Simulation summary

Crystal  Space group  Method  Result
Na5Br4Cl  Immm  r2SCAN+rVV10  electrons per atom (filled shells, Br 4p) 5.7; band centre from the valence band top (filled shells, Br 4p) -0.93 eV; electrons per atom (filled shells, Cl 3p) 5.8; band centre from the valence band top (filled shells, Cl 3p) -1.42 eV
PuRu3B2  P6/mmm  r2SCAN  electrons per atom (filled shells, Pu 6d) 2.3; band centre from the Fermi level (filled shells, Pu 6d) -2.77 eV; electrons per atom (filled shells, Pu 5f) 5.3; band centre from the Fermi level (filled shells, Pu 5f) -1.01 eV; electrons per atom (filled shells, Ru 4d) 7.1; band centre from the Fermi level (filled shells, Ru 4d) -2.68 eV
PdAg₂Cl₄  Cmce, #64  r2SCAN  electrons per atom (filled shells, Ag 4d) 9.9; band centre from the valence band top (filled shells, Ag 4d) -2.20 eV; electrons per atom (filled shells, Pd 4d) 8.8; band centre from the valence band top (filled shells, Pd 4d) -2.26 eV; electrons per atom (filled shells, Cl 3p) 5.5; band centre from the valence band top (filled shells, Cl 3p) -3.50 eV
GaAu₂Mg₈  Immm, #71  r2SCAN  electrons per atom (filled shells, Au 5d) 9.8; band centre from the Fermi level (filled shells, Au 5d) -5.27 eV; electrons per atom (filled shells, Ga 4s) 1.7; band centre from the Fermi level (filled shells, Ga 4s) -6.30 eV; electrons per atom (filled shells, Ga 4p) 3.9; band centre from the Fermi level (filled shells, Ga 4p) -2.45 eV
Cu2Au6Ge  C2/m  r2SCAN  electrons per atom (filled shells, Cu 3d) 9.8; band centre from the Fermi level (filled shells, Cu 3d) -2.47 eV; electrons per atom (filled shells, Au 5d) 9.7; band centre from the Fermi level (filled shells, Au 5d) -4.72 eV; electrons per atom (filled shells, Ge 4s) 1.7; band centre from the Fermi level (filled shells, Ge 4s) -8.47 eV
Ag₄Ca₂Ba  Immm, #71  r2SCAN  electrons per atom (filled shells, Ba 5p) 6.0; band centre from the Fermi level (filled shells, Ba 5p) -14.10 eV; electrons per atom (filled shells, Ag 4d) 9.9; band centre from the Fermi level (filled shells, Ag 4d) -5.00 eV
Sn₂AcNaBr₈  P2/m, #10  r2SCAN+rVV10  electrons per atom (filled shells, Ac 6d) 1.6; electrons per atom (filled shells, Ac 5f) 0.4; band centre from the valence band top (filled shells, Ac 5f) -2.00 eV; electrons per atom (filled shells, Sn 5s) 2.0; band centre from the valence band top (filled shells, Sn 5s) -4.92 eV; electrons per atom (filled shells, Sn 5p) 1.4
C₁₄H₃₄N₁₂O₁₂S₄  P1̄, #2  r2SCAN+rVV10  electrons per atom (filled shells, C 2p) 2.6; band centre from the valence band top (filled shells, C 2p) -5.04 eV; electrons per atom (filled shells, H 1s) 0.5; band centre from the valence band top (filled shells, H 1s) -6.88 eV; electrons per atom (filled shells, O 2p) 4.9; band centre from the valence band top (filled shells, O 2p) -3.05 eV
C₁₅H₁₃Cl₃EuN₃O  P1̄, #2  r2SCAN+rVV10  electrons per atom (filled shells, N 2p) 3.6; band centre from the valence band top (filled shells, N 2p) -4.02 eV; electrons per atom (filled shells, H 1s) 0.6; band centre from the valence band top (filled shells, H 1s) -5.86 eV; electrons per atom (filled shells, Eu 5d) 1.3; band centre from the valence band top (filled shells, Eu 5d) -2.18 eV
Al₂AgRbCl₈  P3̄, #147  r2SCAN+rVV10  electrons per atom (filled shells, Rb 4p) 6.0; band centre from the valence band top (filled shells, Rb 4p) -9.52 eV; electrons per atom (filled shells, Ag 4d) 9.9; band centre from the valence band top (filled shells, Ag 4d) -1.33 eV; electrons per atom (filled shells, Al 3p) 1.5; electrons per atom (filled shells, Cl 3p) 5.5
Ga₂Pt₉Ni  P4/mmm, #123  r2SCAN  electrons per atom (filled shells, Ni 3d) 8.7; band centre from the Fermi level (filled shells, Ni 3d) -2.24 eV; electrons per atom (filled shells, Pt 5d) 8.9; band centre from the Fermi level (filled shells, Pt 5d) -3.53 eV; electrons per atom (filled shells, Ga 4s) 1.2; band centre from the Fermi level (filled shells, Ga 4s) -7.12 eV
Ga₉Pd₂Sc₃  Immm, #71  r2SCAN  electrons per atom (filled shells, Sc 3d) 1.9; band centre from the Fermi level (filled shells, Sc 3d) -2.33 eV; electrons per atom (filled shells, Pd 4d) 9.3; band centre from the Fermi level (filled shells, Pd 4d) -4.21 eV; electrons per atom (filled shells, Ga 4s) 1.0; band centre from the Fermi level (filled shells, Ga 4s) -7.71 eV
Ga₂Ni₆H  Fm3̄m, #225  r2SCAN  electrons per atom (filled shells, Ni 3d) 8.9; band centre from the Fermi level (filled shells, Ni 3d) -1.93 eV; electrons per atom (filled shells, Ga 4s) 1.3; band centre from the Fermi level (filled shells, Ga 4s) -7.38 eV; electrons per atom (filled shells, Ga 4p) 2.5; band centre from the Fermi level (filled shells, Ga 4p) -4.24 eV
Ti2FeGa3  P63/mmc  r2SCAN  electrons per atom (filled shells, Ti 3d) 2.9; band centre from the Fermi level (filled shells, Ti 3d) -1.39 eV; electrons per atom (filled shells, Fe 3d) 6.8; band centre from the Fermi level (filled shells, Fe 3d) -2.46 eV; electrons per atom (filled shells, Ga 4s) 1.0; band centre from the Fermi level (filled shells, Ga 4s) -7.44 eV
Y4NiTe3  Cmmm  r2SCAN+rVV10  electrons per atom (filled shells, Y 4d) 2.1; band centre from the Fermi level (filled shells, Y 4d) -2.68 eV; electrons per atom (filled shells, Ni 3d) 8.8; band centre from the Fermi level (filled shells, Ni 3d) -2.05 eV; electrons per atom (filled shells, Te 5s) 1.6; band centre from the Fermi level (filled shells, Te 5s) -12.36 eV
ZrNa₂Si₄O₁₁  C2/c, #15  r2SCAN  electrons per atom (filled shells, Zr 4d) 1.7; band centre from the valence band top (filled shells, Zr 4d) -3.18 eV; electrons per atom (filled shells, Si 3p) 0.9; band centre from the valence band top (filled shells, Si 3p) -4.53 eV; electrons per atom (filled shells, O 2p) 5.2; band centre from the valence band top (filled shells, O 2p) -2.61 eV